{"formula": "MgCdGeSiO6", "sg": "R3", "xc": "r2SCAN meta-GGA", "unit cell volume (hexagonal axes) [Å³]": 301.7, "number of formula units Z": 3}
{"formula": "Co2Pt3Ni2", "sg": "Cm", "xc": "DFT (PBEsol)", "unit cell volume (14 atoms) [Å³]": 176.7, "volume per atom [Å³]": 12.62}
{"formula": "Nb3Fe3Ni3In2Ga", "sg": "Imm2", "xc": "HSE06 hybrid DFT", "remark": "doubtful: the cell isn't fully relaxed", "unit cell volume [Å³]": 348.1, "number of atoms in the cell": 24}
{"formula": "CaMg2InO", "sg": "P4/mmm", "xc": "SevenNet-0 (machine-learned potential)", "unit cell volume [Å³]": 97.33, "number of formula units Z": 1}
{"formula": "fcc iron", "xc": "SevenNet-0 (machine-learned potential)", "remark": "not the ground state", "unit cell volume [Å³]": 42.66, "number of atoms in the cell": 4}
{"formula": "NaGaAsH", "sg": "P63mc", "xc": "DFT (PBEsol)", "unit cell volume (Z = 2) [Å³]": 146.1, "volume per atom [Å³]": 18.26}
{"formula": "MoMnPb2Sn2", "sg": "C222", "xc": "DFT (PBE)", "unit cell volume [Å³]": 799.9, "number of formula units Z": 6, "volume per atom [Å³]": 22.22}
{"formula": "Sr2ZrTiO6", "sg": "I4/m", "xc": "DFT (PBEsol)", "unit cell volume [Å³]": 255.2, "number of atoms in the cell": 20}